K2In2B2P4O16(OH)2(0 1 1) surface [P-1], top layer O, then K, from the bulk band edges by DFT-HSE06 => VBM depth below vacuum 8.2 eV
Hf2TiAs3 [P-3m1] by DFT-r2SCAN => first-neighbor distance r(Ti–As) 2.63 Å, first-neighbor distance r(Hf–As) 2.68 Å
InPaO3 [R3m], non-spin-polarized by r²SCANh => ΔEf -2.9 eV per atom
Fe5B2P [I4/mcm] by DFT-r2SCAN => K0 205 GPa
GeVO4 [Cmmm] by r²SCAN+U => vibrational Helmholtz free energy at 50 K 80 meV per atom, vibrational Helmholtz free energy at 100 K 79 meV per atom, vibrational Helmholtz free energy at 200 K 74 meV per atom, vibrational Helmholtz free energy at 298 K 63 meV per atom, vibrational Helmholtz free energy at 600 K -5 meV per atom, vibrational Helmholtz free energy at 1000 K -149 meV per atom
Cr5Se8(1 0 0) surface [C2/m], slab: large by RPBE => DFT-RPBE adsorption energy E_ads of H -0.32 eV, E_ads of OH (RPBE) 0.88 eV, E_ads(H) − E_ads(OH) (RPBE) -1.20 eV
CaCuZn2 [R3m] by DFT-r2SCAN => electric field gradient Vzz at Ca -2.42 ×10²¹ V/m², Ca quadrupolar asymmetry parameter ηQ 0.00, magnitude of the Ca quadrupole coupling constant 2.39 MHz, highest NQR transition frequency for Ca 0.511 MHz, electric field gradient Vzz at Cu 6.07 ×10²¹ V/m², Cu quadrupolar asymmetry parameter ηQ 0.00
copper(II) oxysulfate [Fddd] by DFT-HSE06 => calculated minimum direct band gap 3.75 eV, calculated density 4.42 g cm⁻³, signed distance to the hull of all other phases (positive above) 41 meV per atom [measured: Cu2O(SO4) (dolerophanite, C2/m): density = 4.16 g/cm³ (single crystal, calculated from X-ray cell)]
Ba2Cu2NiF12 [P-1], at a temperature of 300 K by r²SCAN+U => frequency at which the normalised accumulated lattice thermal conductivity reaches 50% 43 cm-1, frequency at which the normalised accumulated lattice thermal conductivity reaches 90% 181 cm-1
Ba3Au2Zn2As4 [P-3m1] by DFT-PBEsol => minimum optical phonon frequency ω_min at the Γ point (imaginary modes negative) 31.82 cm-1
zinc-blende gallium(III) arsenide [F-43m], nitrogen on the arsenic site complexed with oxygen on the arsenic site (N_As–O_As) by DFT-HSE06 => Eb (Fermi energy at the valence band edge, positive means attraction) 0.23 eV, Eb (Fermi energy at mid-gap, positive means attraction) 0.23 eV, Eb (neutral defects, positive means attraction) 0.36 eV
EuSrTi2O6 [I-42m], +1.5% biaxial strain in the (001) plane by DFT-PBEsol => relative change in the (001) interplanar spacing -1.001 %
Mn5As2Te2 [P-4m2] by r²SCAN+rVV10 => calculated density 5.25 g cm⁻³, signed distance to the hull of all other phases (positive above) 22 meV per atom, crystal binding energy relative to isolated atoms 3.62 eV per atom
ScGeTaO6 [P42nm], at 300 K by DFT-r2SCAN => 100 × F_cubic/F_harmonic at classical thermal displacements 13, 4ph percentage of the scattering rate of heat-carrying modes 4, percentage of κ_lat carried by phonon coherences 5
ZnIn2Se3S [P1] by r²SCAN and r²SCAN+rVV10 => refractive index n for polarisation along θ = 56° from z, φ = −137° from x 2.536, refractive index n for polarisation along θ = 35° from z, φ = 57° from x 2.568, refractive index n for polarisation along θ = 83° from z, φ = −43° from x 2.576
EuPt4In [F-43m] by DFT-r2SCAN => occupation n_5d per Eu atom 2.1, occupied Eu 5d band centre relative to EF -3.62 eV, occupation n_4f per Eu atom 6.7, occupied Eu 4f band centre relative to EF -0.25 eV, occupation n_5d per Pt atom 8.9, occupied Pt 5d band centre relative to EF -3.28 eV
Li2TlBiBr6 [R-3] by r²SCAN+rVV10 => first-neighbor distance r(Li–Br) 2.71 Å, first-neighbor distance r(Bi–Br) 2.86 Å, first-neighbor distance r(Tl–Br) 3.28 Å
Tl3Bi2SbTe6 [C2/m] by r²SCAN + SOC => spin splitting of the valence band 0.00 meV, valence-band spin-splitting coefficient α 0.00 eV Å, spin splitting ΔCB 0.00 meV, conduction-band spin-splitting coefficient α 0.00 eV Å
C5H8N12O5 [P-1] by r²SCAN+rVV10 => effective mass of holes at 3° to the a-axis 22 m0
CoGe4 [I4/mmm] by DFT-r2SCAN => L* 78, CIELAB a* -1, b* (CIELAB color) -2, chroma C* 2
Y2Pd3Al [P6_3/mmc] by DFT-r2SCAN (remark: metallic, and in good metals electrons carry most of the heat) => ratio of bulk to shear moduli (K/G) 2.58, P-wave velocity VP 4.76 km/s, vt 2.41 km/s, Debye sound velocity vD 2.70 km/s, Debye temperature 303 K, minimum lattice thermal conductivity 0.76 W/mK
Tl2InPu3O12 [C2] by r²SCAN shifted to the HSE06 gap => index of refraction at 589 nm for light polarized 22° from the c-axis 2.32, n (λ = 589 nm, E at 54° to a) 2.42, nb(589 nm) 3.30
AgAu3Ga3 [Fmm2] by DFT-r2SCAN => calculated band gap Eg 0.0 eV
Nb2Pd5Pt5 [C2/m] by DFT-r2SCAN => ρλ product along the least favorable axis 26.2 ×10⁻¹⁶ Ω m²
NiRh4Ga3 [Pmmm] by DFT-r2SCAN => plasma energy 3.61 eV, r.m.s. Fermi speed 4.63 ×10⁵ m/s, resistivity–mean free path product (ρλ) 21.2 ×10⁻¹⁶ Ω m², lowest Drude plasma frequency 3.25 eV, maximum plasma energy ħω_p 4.09 eV, electrical resistivity times electron mean free path (ρ·λ) for transport along the best axis 15.1 ×10⁻¹⁶ Ω m²
HBiSe2O6 [Cc], 2D form, 2L by rVV10 => cleavage energy 0.4 J/m^2
Ba3In2Si3 [Cmcm] by DFT-r2SCAN => K0 34 GPa
CdZnSe2 [Cm], holes by r²SCAN + SOC => peak τ-scaled power factor σS²/τ at room temperature 6.7 ×10¹⁰ W/(m K² s), peak τ-scaled power factor σS²/τ at 600 K 23 ×10¹⁰ W/(m K² s), peak τ-scaled power factor σS²/τ at 900 K 43 ×10¹⁰ W/(m K² s)
Mg2ZnSnF8 [Cmmm] by DFT-r2SCAN => conduction-band density-of-states effective mass 0.76 m0, Nc at room temperature 1.7e+19 cm⁻³, spacing of the two lowest CBs 1.17 eV, hole effective mass 1.8 m0, mdh* 5.8 m0, effective density of states at the valence band edge at room temperature 3.5e+20 cm⁻³
C14H12N2O6 [P21/c] by r²SCAN+rVV10 => calculated band gap Eg 2.7 eV
Ni4B3 [Pnma], at 600 K by DFT-r2SCAN (remark: metallic, and in good metals electrons carry most of the heat; the lattice part leaves out scattering by electrons, so may be too high) => phonon thermal conductivity along the a axis 3.5 W/mK, κph ∥ b 4.8 W/mK, lattice thermal conductivity κl in the c direction 3.9 W/mK
R-3m Ti8C5(0001) on P6322 SrTa4O11(11-20) by r²SCAN+rVV10 => d_min (film–substrate) 1.90 Å, interface dipole potential step ΔV 0.17 eV